Simulation summary

r²SCAN run on Ta4FeRu3 [I4/mmm] finished: Ta 5d PDOS per atom integrated over occupied states = 3.9, barycentre of the filled part of the Ta 5d band referenced to the Fermi energy = -3.46 eV, Fe 3d PDOS per atom integrated over occupied states = 6.8, barycentre of the filled part of the Fe 3d band referenced to the Fermi energy = -2.50 eV, Ru 4d PDOS per atom integrated over occupied states = 7.3, barycentre of the filled part of the Ru 4d band referenced to the Fermi energy = -3.77 eV
r²SCAN run on ScVB2O6 [R-3] (remark: doubtful) finished: hole effective mass (harmonic mean over directions) = 4.362 m₀